| compound | symmetry | case | functional | remark | result |
|---|---|---|---|---|---|
| Ni3Pt7 | P-1 | - | r2SCAN meta-GGA | - | net moment 0.52 μB per atom |
| Ag3VS2Se2 | Cmm2 | - | r2SCAN+D3(BJ) | doubtful | mean electron mass 4.22 electron masses |
| Si2Se | Cmcm | at 300 K | r2SCAN+rVV10 | - | median speed (heat carriers along the worst direction) 1.5 km/s; median lifetime (heat carriers along the worst direction) 72 ps |
| VMo2O6 | P4_2/mnm | - | r2SCAN+U+rVV10 | - | density 5.74 g/cm³; energy above competing phases 13 meV/atom; states at Fermi level 0.20 per eV per atom |